At the r²SCAN level, Hf3N2 (R-3c, rhombohedral) shows a unit cell volume (hexagonal axes) of 411.7 Å³ and a number of atoms in the cell of 30.
At the r2SCAN+rVV10 level, hafnium lead carbide MAX phase shows a unit cell volume of 142.0 Å³ and a number of atoms in the cell of 8.
According to PBEsol, Sn3Pb3Si2 (Pmm2) has a unit cell volume (8 atoms) of 262.4 Å³.
At the r²SCAN level, FrRbK2Br3Cl (Pm, monoclinic) shows a volume of the unit cell (8 atoms) of 318.5 Å³.
At the r2SCAN+U level, Ca12Fe8Zr7TiSi4O48 (P-1, triclinic) shows a volume of the conventional unit cell (80 atoms) of 997.6 Å³.
According to r2SCAN+D3(BJ), Mg2ClI3 (Pm, monoclinic) has a volume of the unit cell of 191.6 Å³, a number of formula units Z of 1 and a volume per atom of 31.93 Å³.
At the WC level, MgRhNiIn (F-43m) shows a unit cell volume of 242.3 Å³, a number of formula units Z of 4 and a volume per atom of 15.14 Å³.
At the r²SCAN level, MgCdHg8Se10 (P3m1, trigonal) shows a volume of the conventional unit cell of 586.4 Å³, a number of formula units Z of 1 and a volume per atom of 29.32 Å³.